MACE-MPA-0 (machine-learned potential) gives Ba2Cu3S5 in Cmmm an average volume per atom of 24.4 A^3/atom.
r2SCAN gives Zr4Rh7Ge6 in Im-3m a modulus of elasticity in shear of 95.8 GPa, a Young's modulus E of 246 GPa, a Poisson ratio of 0.28, a ρ of 9.32 g cm⁻³, a bulk modulus (K) of 188 GPa and a universal anisotropy factor AU of 0.11.
r2SCAN predicts that YIrAl in Pnma has an electronic DOS at the Fermi energy of 0.55 per eV per atom.
r2SCAN gives Lu3Os in Pnma a stiffness matrix element C44 of 32.8 GPa, a stiffness matrix element C55 of 47.1 GPa and a stiffness matrix element C66 of 46.3 GPa.
r²SCAN+rVV10 gives ZrOSCl6 in P2_1/c (remark: elastically unstable) a stiffness matrix element C11 of 18.0 GPa, a stiffness matrix element C12 of 3.6 GPa, a stiffness matrix element C13 of 4.7 GPa, a stiffness matrix element C22 of 13.2 GPa, a stiffness matrix element C23 of 5.4 GPa and a stiffness matrix element C33 of 17.1 GPa.
PBEsol gives Hf2N2Te in Immm a lowest zone-center optical phonon frequency (negative if imaginary) of 29.32 cm⁻¹.
PBEsol+DMFT at 600 K predicts that MnSi2B2O8 in P-3 (double counting: following, bands: pbesol, kelvin: 600) has a share of the density of states projected onto magnetic ions at the poorer gap edge in dynamical mean-field theory (0 if there is no gap or a wide band sets it) of 68 %.
r2SCAN gives La2PdSi in Amm2 a principal EFG component Vzz at the Pd site of 14.1 ×10²¹ V/m², an asymmetry parameter of the electric field gradient at Pd of 0.23, a magnitude of the Pd quadrupole coupling constant of 225 MHz, a highest ν_NQR(Pd) of 66.9 MHz, a principal EFG component Vzz at the Si site of -1.87 ×10²¹ V/m² and an asymmetry parameter of the electric field gradient at Si of 0.75.
r2SCAN predicts that YZrCu3 in Cmcm has a total magnetic moment per atom of 0.07 Bohr magnetons per atom.
r2SCAN gives Mn3GaN in Pm-3m a ρ of 6.51 g cm⁻³, an energy above the lowest-energy combination of other phases of -13 meV/atom, a cohesive energy of 3.87 eV/atom and a total DOS at the Fermi energy of 0.53 per eV per atom.
r2SCAN gives YMgCrS4 in Imma a formation enthalpy of -1.65 eV/atom.
r2SCAN predicts that MgHfO3 in R3c has a hull distance of 32 meV/atom, a cohesive energy of 6.76 eV/atom, a ρ of 7.33 g cm⁻³ and a spin-orbit-corrected formation energy per atom of -3.436 eV/atom.
r²SCAN+rVV10 with HSE06 band edges predicts that F on Se's site in Mg3HgSe4 in P-43m has a zero-phonon energy for hole capture at a centre of charge -1 of 1.36 eV, a lattice relaxation energy for hole capture by the -1 charge state of 0.73 eV, a mean phonon energy ħω for hole capture at q = -1 of 18 meV, a classical activation energy for non-radiative capture of a hole by the defect with charge -1 of 0.13 eV, an emission peak energy for radiative hole capture in charge state -1 of 0.63 eV and a 300 K emission peak width (FWHM) for capture of a VBM hole by the -1 charge state of 0.47 eV.
HSE06 gives Mo3Ru in Immm an average volume per atom of 14.9 A^3/atom.
SOGGA gives orthorhombic SiS2 in Ibam (+2% uniaxial strain along [001], other dimensions held) a calculated band gap of 2.92 eV.
r²SCAN+rVV10 gives RbAgCrTe3 in P2_1/m an electronic DOS at the Fermi energy of 0.28 per eV per atom.
r²SCAN+rVV10 gives KOsOCl4 in C2/m a hole effective mass along b of 0.31 m0 and an effective mass of holes at 3° to the a-axis of 17 m0.
r2SCAN gives Ca3InAs2N in Immm a stiffness matrix element C44 of 28.7 GPa, a stiffness matrix element C55 of 33.5 GPa and a stiffness matrix element C66 of 50.8 GPa.
r²SCAN+rVV10 predicts that C14H8CuF4O5 in P-1 has a total magnetic moment per atom of 0.00 Bohr magnetons per atom.
r2SCAN predicts that CsLiB2C14 in Amm2 has a ρ of 2.52 g cm⁻³ and a cohesive energy of 6.86 eV/atom.
GW (G₀W₀@HSE06) gives Li2H6PtO6 in P-3 (biaxially strained by -2.25% in the (0001) plane, cell otherwise fixed) a calculated minimum direct band gap of 6.140 eV.
rev-vdW-DF2 predicts that L10 MnAl has a lowest zone-center optical phonon frequency (negative if imaginary) of 287.3 cm⁻¹.
r2SCAN gives Sc2CO in Pmmn a mean Sc Bader volume of 9.2 Å³, a mean C Bader volume of 16.2 Å³ and a mean O Bader volume of 13.3 Å³.
r2SCAN gives Fe4CoB2P in I4/mcm a modulus of elasticity in shear of 99.1 GPa, a Young's modulus E of 254 GPa, a Poisson ratio of 0.28, a ρ of 7.35 g cm⁻³, a bulk modulus (K) of 193 GPa and a universal anisotropy factor AU of 0.69.